Task: estimate the r2SCAN+U result for Np2CmO6 in C2, monoclinic.
Answer: total magnetic moment 12 μB per formula unit and magnetization 1.15 T

Q: What does DFT-r2SCAN give for Ba2CmSbO6 in R-3, rhombohedral?
A: The total magnetic moment is 0.00 μB per formula unit.